Calculated properties

Compound	Space group	Theory	Spontaneous polarisation [μC cm⁻²]	Barrier height for polarisation switching, upper bound [meV per atom]	Upper bound on the polar well depth [meV per atom]	Upper limit of the intrinsic coercive field [MV/cm]	Energy of the nonpolar reference structure relative to the polar phase [meV per atom]
Zn₂In₂S₅	P6₃mc	r2SCAN+rVV10	28.1	45.2	45.2	23.5	45.2